DFT results

CrSr<sub>3</sub>F<sub>8</sub> (Pmmm, No. 47)
functional: r²SCAN+U
unit cell volume: 180.2 Å³
number of formula units Z: 1

HfZr<sub>2</sub>CN<sub>2</sub> (I4/mmm, No. 139)
functional: MACE-MPA-0 (machine-learned potential)
unit cell volume (12 atoms): 147.1 Å³

SiC (P3m1)
functional: AM05
unit cell volume: 103.3 Å³
number of formula units Z: 5

D022 Al<sub>3</sub>Nb
functional: PET-MAD-S 1.6 (machine-learned potential)
unit cell volume (Z = 2): 126.1 Å³

ordered In<sub>0.5</sub>Ga<sub>1.5</sub>O<sub>3</sub> (Cm, No. 8)
functional: SevenNet-l3i5 (machine-learned potential)
unit cell volume: 246.5 Å³
number of atoms in the cell: 20

Ba<sub>2</sub>SeIBr (P2<sub>1</sub>/m, No. 11)
functional: PBE
unit cell volume: 468.7 Å³
number of atoms in the cell: 10

CdSnO2 (P4/nmm)
functional: r²SCAN+rVV10
unit cell volume: 126.9 Å³
number of atoms in the cell: 8
volume per atom: 15.86 Å³

BaPd2Sb2 (I4/mmm)
functional: r²SCAN+rVV10
unit cell volume (20 atoms): 487.2 Å³

Be2CO4 (I-42d)
functional: PBE
unit cell volume (28 atoms): 197.7 Å³
volume per atom: 7.060 Å³

Sc5NiTe2 (Pbam)
functional: r²SCAN
unit cell volume (16 atoms): 351.5 Å³

cubic PbHfO3 (Pm-3m)
functional: r²SCAN
unit cell volume (Z = 1): 69.86 Å³
volume per atom: 13.97 Å³

TiHfZrSr<sub>3</sub>O<sub>9</sub> (Amm2, No. 38)
functional: r²SCAN
unit cell volume (30 atoms): 401.9 Å³

AlNi<sub>4</sub>Hf<sub>2</sub>Mg (P-3m1, No. 164)
functional: PET-OMat-S (machine-learned potential)
unit cell volume (Z = 1): 118.3 Å³

MgAgAs-type SnAuSc
functional: SCAN
unit cell volume (Z = 4): 263.7 Å³

GaAu<sub>4</sub>Ca<sub>2</sub>Ge<sub>3</sub> (P-4m2, No. 115)
functional: PET-OMat-S (machine-learned potential)
unit cell volume (10 atoms): 211.4 Å³

SnRaLiNaS<sub>4</sub> (I-4, No. 82)
functional: PET-MAD-S 1.6 (machine-learned potential)
unit cell volume: 422.6 Å³
number of formula units Z: 2

PbSnGe<sub>2</sub>Si<sub>2</sub> (Cm, No. 8)
functional: r²SCAN
unit cell volume (Z = 4): 630.6 Å³

IrFe<sub>7</sub> (I4/mmm, No. 139)
functional: r²SCAN
unit cell volume (16 atoms): 195.5 Å³

Ca2FeBiO6 (C2/m)
functional: LDA
remark: not the ground state; doubtful
unit cell volume: 242.5 Å³
number of formula units Z: 2

La2LuO3 (P-3m1)
functional: r²SCAN
unit cell volume (6 atoms): 93.45 Å³

PtSrGe<sub>3</sub> (Fmm2, No. 42)
functional: SevenNet-l3i5 (machine-learned potential)
unit cell volume (Z = 4): 426.4 Å³

Cu<sub>2</sub>ZrHf (P4mm, No. 99)
functional: LDA
unit cell volume: 64.26 Å³
number of formula units Z: 1
volume per atom: 16.07 Å³

Na2TiO3 (C2/c)
functional: HSE06
unit cell volume (24 atoms): 320.4 Å³

Sc<sub>2</sub>CdSeTe<sub>3</sub> (P1, No. 1)
functional: PET-OMat-S (machine-learned potential)
unit cell volume (Z = 1): 253.8 Å³